Simulation summary

compound  method  remark  barrier height Φ_Bp [eV]
LuTi in contact with a-HfO2  r2SCAN with HSE06 band edges  a learned potential made the glass; doubtful  4.57
crystalline AgCd in contact with a-HfSiO4  r2SCAN with HSE06 band edges  a learned potential made the glass; doubtful  4.325